orthorhombic MoNi3Cu2Pd2 (space group Pmm2), 1/1 SL
functional: PBEsol
formation enthalpy: 0.08 eV per atom

Sr2NiTaO6 (space group Fm-3m)
functional: r2SCAN+U
formation enthalpy: -2.79 eV per atom

monoclinic Ra2CaPuO6 (space group C2/m)
functional: r2SCAN
formation enthalpy: -3.06 eV per atom

B2 TiOs (space group Pm-3m)
functional: BLYP
formation enthalpy: -0.76 eV per atom